Computed values

compound & space group & method & result \\
\hline
Ni3Fe & P63/mmc & PET-OMat-S (machine-learned potential) & unit cell volume (8 atoms) 88.01 Å³; volume per atom 11.00 Å³ \\
BaSr5Zn4 & P4/mmm, no. 123 & r2SCAN & unit cell volume 349.0 Å³; number of formula units Z 1; volume per atom 34.90 Å³ \\
Li2O4RbV & I-42m, no. 121 & MS2 & volume of the unit cell (16 atoms) 213.7 Å³ \\
orthorhombic MgSiN2 & Pna21 & LDA & unit cell volume 166.4 Å³; number of formula units Z 4 \\
alpha-zinc diphosphide & P43212, no. 96 & PET-OMat-S (machine-learned potential) & cell volume (24 atoms) 485.0 Å³; volume per atom 20.21 Å³ \\
AgAu2NiPd2 & P3m1, no. 156 & MACE-MPA-0 (machine-learned potential) & unit cell volume 97.29 Å³; number of atoms in the cell 6 \\
MnFe & P-6m2 & LAK & unit cell volume (Z = 1) 21.08 Å³; volume per atom 10.54 Å³ \\
Mg3Rh2Y4 & P2/m, no. 10 & r2SCAN & conventional cell volume 223.9 Å³; number of atoms in the cell 9; volume per atom 24.88 Å³ \\